DFT results

* Ba2AlTaO6 in Fm-3m: DFT-r2SCAN S_vib at 50 K 12 J/(mol K), S_vib at 100 K 48 J/(mol K), S_vib at 200 K 130 J/(mol K), S_vib at 298 K 202 J/(mol K), S_vib at 600 K 354 J/(mol K), S_vib at 1000 K 476 J/(mol K)
* Ba2CaS3 in P-3m1: PET-OMAD-S (machine-learned potential) lowest optical phonon frequency at Γ (imaginary shown as negative) 67.22 cm⁻¹, isotropically averaged linear thermal expansion coefficient (TEC) at room temperature 14.03 ppm/K, α⊥c(300 K) 20.49 ppm/K, c-axis coefficient of thermal expansion (CTE) at room temperature 1.125 ppm/K, thermodynamic Grüneisen parameter γth at room temperature 1.462, constant-pressure heat capacity at room temperature 145.50 J/(mol K)
* ScZr3N in Pm-3m: DFT-r2SCAN energy above hull (E_hull) 105 meV per atom, E_coh per atom 5.95 eV per atom, DOS at EF 0.89 per eV per atom, γ_bare 10.50 mJ/(mol K²), density 5.80 g cm⁻³
* Ru2Rh3Al5 in P4/mmm: PBEsol+DMFT electronic heat capacity coefficient 7.52 mJ/(mol K²)
* La5Ru3In2 in I213: DFT-r2SCAN energy above hull (E_hull) 0.0 meV per atom, E_coh per atom 4.80 eV per atom, DOS at EF 0.77 per eV per atom, γ_bare 18.2 mJ/(mol K²), density 7.84 g cm⁻³
* Ni8N(111) in Fm-3m, 8.2 Å thin film: PBEsol+DMFT electronic heat capacity coefficient 115.29 mJ/(mol K²)
* amorphous Hf70Zr19Nb11 oxide: r2SCAN+rVV10 (remark: a learned potential made the glass) vibrational entropy at room temperature 2.39 k_B per atom, zero point energy EZP 68.3 meV per atom
* SrAu2Te2 in P-3m1: r2SCAN+rVV10 energy above hull (E_hull) 121 meV per atom, E_coh per atom 3.64 eV per atom, DOS at EF 0.03 per eV per atom, γ_bare 0.40 mJ/(mol K²), density 8.32 g cm⁻³, E_form (SOC) -0.715 eV per atom